Compound  Symmetry  Method  Crystallographic density Dx [g/cm^3]  D(EF) [per eV per atom]
Ni4N  Pm-3m, No. 221  r²SCAN  8.16  1.30